| Formula | Space group | Case | Theory | PM-state E_gap (DMFT) [eV] | Effective mass enhancement from dynamical mean-field theory | Sommerfeld coefficient γ per formula unit from DMFT [mJ/(mol K²)] | Largest long-lived local moment of the paramagnet along a single axis from dynamical mean-field theory [μ_B] | Largest equal-time local moment ⟨m_z²⟩^(1/2) from dynamical mean-field theory (DMFT) [μ_B] |
|---|---|---|---|---|---|---|---|---|
| Ga2V3S6 | R32 | double counting: fixed, bands: pbesol, kelvin: 600 | PBEsol+DMFT at 600 K with a fixed double counting, paramagnetic | 0.0 | 1.33 | 12.7 | 0.25 | 1.84 |